HSE06+D3 predicts that monoclinic silver metaborate in C2/c has a conventional cell volume (Z = 4) of 196.4 Å³. HSEsol gives corundum-type Mg4Ta2O9 in P-3c1 a conventional cell volume of 316.5 Å³ and a number of formula units Z of 2. GFN1-xTB (tight binding) predicts that tetragonal Ge13C in I-4m2 has a conventional cell volume of 629.8 Å³, a number of atoms in the cell of 28 and a volume per atom of 22.49 Å³. GGA-PBE gives trigonal Hg2SeTe in P3m1 a conventional cell volume of 135.5 Å³ and a number of atoms in the cell of 4. HISS gives HfNb2 in Cmcm a conventional cell volume (Z = 4) of 234.2 Å³. r²SCAN predicts that scheelite-type UGeO4 has a conventional cell volume of 290.5 Å³ and a number of atoms in the cell of 24. rMS-RPBEl predicts that YC2 in Fmmm has a conventional cell volume (12 atoms) of 169.5 Å³ and a volume per atom of 14.12 Å³. r²SCAN gives tetragonal NbIr4Al3 in P4/mmm a conventional cell volume of 112.1 Å³ and a number of atoms in the cell of 8.